Calculated properties

Compound	Symmetry	Functional	Result
Co$_3$Ga$_3$Ge (cobalt gallium germanide)	No. 166	DFT (r2SCAN)	ε$_1$ at 633 nm -3.0; Im(ε) at 633 nm 14
BaAgAuIn	R3m	DFT (r2SCAN)	ε$_1$ at 633 nm -7.1; Im(ε) at 633 nm 7.7
Ni8GaB2	C2/m	DFT (r2SCAN)	ε$_1$ at 633 nm -7.5; Im(ε) at 633 nm 18
Gd3Sn7	Cmmm	DFT (r2SCAN)	ε$_1$ at 633 nm -6.4; Im(ε) at 633 nm 25
Hf2Ni3PdAl2	P-4m2	DFT (r2SCAN)	ε$_1$ at 633 nm 3.3; Im(ε) at 633 nm 9.4
Pt$_2$Sn intermetallic	No. 139	DFT (r2SCAN)	ε$_1$ at 633 nm -3.2; Im(ε) at 633 nm 15
Rh$_3$Sb$_2$As$_2$	No. 14	DFT (r2SCAN)	ε$_1$ at 633 nm 5.3; Im(ε) at 633 nm 21
Ta3Be2	P4/mbm	DFT (r2SCAN)	ε$_1$ at 633 nm -3.2; Im(ε) at 633 nm 13
Nb$_7$W intermetallic	No. 139	DFT (r2SCAN)	ε$_1$ at 633 nm -2.2; Im(ε) at 633 nm 21
ThCu2In	P63/mmc	DFT (r2SCAN)	ε$_1$ at 633 nm -8.8; Im(ε) at 633 nm 22
RuRhPd$_2$ intermetallic	No. 160	DFT (r2SCAN)	ε$_1$ at 633 nm -19; Im(ε) at 633 nm 34
Ca$_4$IrZn intermetallic	No. 15	DFT (r2SCAN)	ε$_1$ at 633 nm -8.0; Im(ε) at 633 nm 11
CaRh$_6$Ge$_3$Si	No. 187	DFT (r2SCAN)	ε$_1$ at 633 nm 0.45; Im(ε) at 633 nm 21
La3RuAl3Si2	P-62m	DFT (r2SCAN)	ε$_1$ at 633 nm 12; Im(ε) at 633 nm 22
Zr$_6$MnAu$_2$ intermetallic	No. 189	DFT (r2SCAN)	ε$_1$ at 633 nm -2.3; Im(ε) at 633 nm 18
Pt$_2$Si$_3$ (platinum silicide)	No. 194	DFT (r2SCAN)	Im(ε) at 633 nm 12